Simulation summary

Compound	Space group	System	Method	Remark	Result
Ba2Ag2NpS5	C2/m	-	r2SCAN+rVV10	-	hole effective mass along the b axis 0.53 m₀; valence-band hole effective mass at an angle of 4° to c 1.8 m₀; valence-band hole effective mass at an angle of 4° to the reciprocal axis a* 2.5 m₀
rhombohedral YTlS2	R-3m	-	r2SCAN+rVV10	-	average volume per atom 25.8 Å3/atom
monoclinic NbCaBa2S6	C2/m	-	r²SCAN	-	smallest first-neighbour distance of sulfur 2.433 angstrom; longest S–neighbour distance in the first coordination sphere 2.742 angstrom
orthorhombic CeBS3	Pna2_1	-	r2SCAN shifted to the HSE06 gap	-	direct absorption edge (α = 1 μm⁻¹) 3.34 eV; theoretical absorption onset energy minus bandgap 0.01 eV; direct absorption edge (α = 10 μm⁻¹) 4.99 eV; linear absorption coefficient (direct transitions, 589 nm) 0.00 per μm; ideal solar conversion efficiency of a 0.5 micron thick PV cell without phonon-assisted absorption 1.2 %
tetragonal Al2Ni9Ge	P4/mmm	Al_Ni^0 center (site 2 of 4), 48-site supercell, all Δμ = 0 relative to the elemental phases	PET-OMat-S (machine-learned potential)	-	ΔE_f -0.87 eV
AcAgOTe	P4/nmm	-	HSE	-	lowest ω_opt(Γ) (< 0 if imaginary) 45.59 cm⁻¹
Ni3Sn4 (001) (C2/m)/CdTe (110) (F-43m) junction	-	-	r2SCAN+rVV10	this method failed a lab check: work of separation	interfacial work of separation 0.73 J/m^2
monoclinic C11H11ClN2O4	P2_1	-	r2SCAN+rVV10 shifted to the HSE06 gap	-	static refractive index n(0) 1.72; electronic contribution to the dielectric constant 2.94; refractive index at 589 nm 1.75; Δn(λ → ∞) 0.188; birefringence value (Δn) at λ = 589 nm 0.207; Abbe value 33
ZrB12 (100) (Fm-3m)/BiVO4 (010) (C2/c)	-	-	r2SCAN+rVV10 with HSE06 band edges	this method failed a lab check: a barrier's change between two metals on one substrate	p-type SBH 2.86 eV
tetragonal ordered GaSb0.75As0.25	I-42m	Si_Ga center, in the growth environment that most promotes this defect	r2SCAN+rVV10 with HSE06 band edges	-	defect formation energy ΔH_D,q (q = +1, E_F = E_V) 0.28 eV; defect formation energy ΔH_D,q (q = 0, E_F = E_V) 1.15 eV; defect formation energy ΔH_D,q (q = -1, E_F = E_V) 2.74 eV
cubic Pd7Ti	Fm-3m	-	GGA-PBEsol	without LO-TO splitting	top zone-centre optical mode 243 cm⁻¹
tetragonal Ru5Zr4Ca	P4/mmm	-	r²SCAN	-	ε_1 at 633 nm 1.0; absorptive part ε_2 of the complex permittivity for 633 nm light 18
hexagonal MoWSe2S2	P-6m2	carriers: holes	a model fitted to full electron-phonon transport (PBEsol, on bands fitted to HSE06's, with spin-orbit coupling)	-	optimised power factor S²σ for hole doping (directional mean, model calibrated on full matrix elements) 90 μW/(cm K²)
LiNd2OsO6	P21/c	-	r2SCAN and HSE06	-	static dielectric constant 18.4
Y2PdPt3Al4	P-4m2	-	r²SCAN	-	single-crystal elastic constant C11 135 GPa; single-crystal elastic constant C12 123 GPa; single-crystal elastic constant C13 126 GPa; single-crystal elastic constant C33 169 GPa; single-crystal elastic constant C44 46.8 GPa; single-crystal elastic constant C66 17.7 GPa
K4Al2Nb11O20F	I4/mmm	-	r²SCAN	-	K_0 155 GPa